First-principles data

Crystal, Symmetry, System, Method, Remark, Result
WCo3Cu2, P4/mmm, -, PBEsol+DMFT, -, computed band gap 0.00 eV
K2CuVS4, Fddd, -, r²SCAN+rVV10, -, rms displacement along one axis at 0 K (K) 0.067 Å; rms displacement along one axis at 0 K (Cu) 0.052 Å; rms displacement along one axis at 0 K (V) 0.044 Å; rms displacement along one axis at 0 K (S) 0.058 Å
Sn3TeSe8, #166, "Vac(Se), Wyckoff site 18h, x = 0.16, y = 0.84, z = 0.08", HSE06, further charges may be stable, transition level above valence band (+2/+1) 0.26 eV; transition level below conduction band (+2/+1) 0.05 eV; transition level above valence band (+1/0) 0.29 eV; transition level below conduction band (+1/0) 0.01 eV
NaPu(CO3)2, #26, -, r²SCAN, -, energy above hull 0.0 meV/atom; cohesive energy 5.85 eV/atom; density 5.55 g/cm³; formation energy with spin-orbit coupling -2.181 eV/atom